Calculated properties

| crystal | space group | case | theory | remark | result |
|---|---|---|---|---|---|
| HfZrIrPd | F-43m | - | r²SCAN | - | interband contribution to ε2 at 0.5 eV 67; interband contribution to ε2 at 0.75 eV 54; interband contribution to ε2 at 1 eV 46; interband contribution to ε2 at 1.25 eV 23; interband contribution to ε2 at 1.5 eV 16; interband contribution to ε2 at 2 eV 8.8 |
| Cs6CdF8 | R-3 | - | r²SCAN shifted to the HSE06 gap | - | direct absorption edge (α = 1 μm⁻¹) 7.07 eV; calculated onset energy in excess of the band gap Eg 0.20 eV; direct absorption edge (α = 10 μm⁻¹) 7.96 eV; α at 589 nm (direct transitions only) 0.00 per μm; ideal solar cell efficiency η (thickness L = 0.5 μm, direct absorption) 0.0 % |
| Cu2MgAl3PS5 | P-4 | - | HSE | - | calculated electronic band gap 2.71 eV |
| Fe2Ni3Rh3 | Pmmm | - | r²SCAN + spin-orbit coupling | - | MCA constant 0.90 MJ/m³; magnetic anisotropy energy (MAE) 0.11 meV per magnetic atom; anisotropy field 1.8 T; magnetic hardness parameter κ 0.83; theoretical limit of the magnetic energy product (BH)_max 323 kJ/m³; net spin magnetization 1.27 T |
| FeNi3B2 | Fmm2 | - | revTPSS | - | largest local moment 1.87 Bohr magnetons; saturation magnetic polarisation Js 0.00 T; absolute DOS spin polarization at EF 0.00 %; energy of the lowest non-ferromagnetic order relative to the ferromagnetic state -21 meV per magnetic atom |
| P-4m2 CdZnTe2(100) [zincblende (110)] on P42/mnm CoF2(100) | - | - | r²SCAN+rVV10 with HSE06 band edges | - | valence band discontinuity ΔEv (positive if higher in CdZnTe2) 1.99 eV; conduction band discontinuity ΔEc (positive if higher in CdZnTe2) -1.45 eV |
| Ga(SO4)F | P-1 | at 600 K | r²SCAN | - | lattice thermal conductivity along the a axis 2.5 W/(m K); κL along b 1.9 W/(m K); c-axis lattice thermal conductivity 2.1 W/(m K) |
| HgGa4P4Se | R3m | - | r²SCAN | - | net magnetic moment μ 0.00 μB per atom |
| MgHg3S3Se(11-20) surface | R3m | thickness t = 10.4 Å | HISS+SOC | - | calculated electronic band gap 1.91 eV |
| BaBiBS4 | C2/m | mobile holes (h⁺) | r²SCAN + spin-orbit coupling | - | Seebeck coefficient S at T = 600 K and doping concentration 1e+18 cm⁻³ 639 μV K⁻¹; Seebeck coefficient S at T = 600 K and doping concentration 1e+19 cm⁻³ 441 μV K⁻¹; Seebeck coefficient S at T = 600 K and doping concentration 1e+20 cm⁻³ 249 μV K⁻¹; Seebeck coefficient S at T = 600 K and doping concentration 1e+21 cm⁻³ 91 μV K⁻¹ |
| Cs3Rb3MgF8 | R-3m | - | HSE | - | calculated minimum direct band gap 6.32 eV; calculated band gap with SOC 6.31 eV |
| BaSn(BO3)2 | R-3 | - | r²SCAN | - | square root of the c-axis mean-square displacement (MSD) of O at 298 K 0.123 Å; √⟨u_⊥c²⟩ of O at 298 K 0.095 Å |
| RbK2PdF5 | P4/mbm | - | r²SCAN | - | Vzz(Rb) -3.38 ×10²¹ V/m²; electric field gradient asymmetry η at the rubidium nucleus 0.00; unsigned quadrupole coupling constant (QCC) of Rb 10.9 MHz; highest zero-field quadrupole resonance frequency of the Rb nuclei 5.45 MHz; Vzz(K) -2.45 ×10²¹ V/m²; electric field gradient asymmetry η at the potassium nucleus 0.27 |
| LaPI | C2/m | - | r²SCAN+rVV10 | - | average net Bader charge per La atom 1.78 e; average net Bader charge per P atom -1.10 e; average net Bader charge per I atom -0.68 e |
| silver metaphosphate | P21/c | fluorine at the oxygen position (F_O), 4e site (0.38, 0.73, 0.06) | r²SCAN with HSE06 band edges | - | (+1/-1) thermodynamic transition level above the valence band edge 2.83 eV; (+1/-1) thermodynamic transition level below the conduction band edge 0.99 eV |
| stannite Ag2CdGeSe4 | I-42m | interstitial H | HSE | - | (+1/0) thermodynamic transition level above the valence band edge 0.86 eV; (+1/0) thermodynamic transition level below the conduction band edge 0.01 eV |
| Cs4Au2BiSb | Amm2 | - | r²SCAN+rVV10 shifted to the HSE06 gap | - | calculated onset energy in excess of the band gap Eg 0.22 eV; direct absorption edge (α = 10 μm⁻¹) 2.06 eV; α at 589 nm (direct transitions only) 15 per μm; ideal solar cell efficiency η (thickness L = 0.5 μm, direct absorption) 22.7 % |
| CsTiSeS2 | P-1 | - | r²SCAN+rVV10 | - | E_above_hull 4 meV per atom; cohesive energy per atom 4.35 eV/atom; mass density 3.62 g cm⁻³ |
| Ba2N2F | C2/c | at 300 kelvin | r²SCAN | - | phonon frequency below which 50% of the heat is carried 50 cm^-1; phonon frequency below which 90% of the heat is carried 120 cm^-1 |
| wurtzite-stannite copper zinc germanium sulfide | Pmn21 | - | r²SCAN | without LO-TO splitting | highest phonon wavenumber at q = 0 (without LO–TO splitting) 385 cm^-1 |
| Ca2Mg(PO4)2·2H2O | P-1 | - | r²SCAN | - | constant-volume specific heat capacity at 298 K 0.828 kJ/(kg K) |
| B2 FeRh | Pm-3m | (110) surface | r²SCAN | - | γ_surf 2.10 J m-2 |
| Bi3SbSe3 | P21/m | - | r²SCAN+rVV10 | has imaginary modes; without LO-TO splitting | highest phonon wavenumber at q = 0 (without LO–TO splitting) 177 cm^-1 |
| Sc3In2 | R-3m | - | r²SCAN | - | colour parameter L* 75; redness (a*) -1; b* coordinate in CIELAB colour space -2; metric chroma C*ab 2 |
| BaNiRhAs2 | I-4m2 | - | r²SCAN | - | optical reflectivity R at 450 nm 35 %; optical reflectivity R at 550 nm 33 %; optical reflectivity R at 633 nm 38 %; optical reflectivity R at 650 nm 40 % |
| Li2BeI4 | I-42m | - | r²SCAN+rVV10 | - | electric field gradient asymmetry η at the iodine nucleus 0.47; unsigned quadrupole coupling constant (QCC) of I 472 MHz; highest zero-field quadrupole resonance frequency of the I nuclei 136 MHz |
| MgCd2Zn3S6 | P31m | - | PBEsol+D3 | doubtful: it includes the strain energy of another functional's geometry | ΔHf -0.88 eV/atom |
| Th2ZnGa3(102) surface | Fmmm | - | r²SCAN+rVV10 | - | work function φ 3.92 eV |
| InP(110) on a BaZnF4(010) substrate, fit 2 | - | - | r²SCAN+rVV10 with HSE06 band edges | - | valence band discontinuity ΔEv (positive if higher in InP) 4.30 eV; conduction band discontinuity ΔEc (positive if higher in InP) -1.48 eV |
| LiCuBi2Se4 | P2/m | - | evGW@r²SCAN | - | calculated min. direct gap 1.017 eV |
| Li4Al3Ge3O12Br | P-43n | - | r²SCAN | - | unsigned quadrupole coupling constant (QCC) of Al 0.255 MHz; highest zero-field quadrupole resonance frequency of the Al nuclei 0.077 MHz; Vzz(Ge) 0.67 ×10²¹ V/m²; electric field gradient asymmetry η at the germanium nucleus 0.00; unsigned quadrupole coupling constant (QCC) of Ge 3.18 MHz; highest zero-field quadrupole resonance frequency of the Ge nuclei 0.530 MHz |
| KAg2FeV2O8 | P-3 | - | r²SCAN+U | - | electron eff. mass (ab plane) 3.6 m_0; me* along c 47 m_0 |